Calculated properties

Calculations on RuAl (B2) at Al richness 0.32 with VASP (PBEsol) yield an averaged surface energy of 1.89 J/m2, a relative surface area of the dominant facets of 90.8 % and a work-function spread across facets of 393 meV.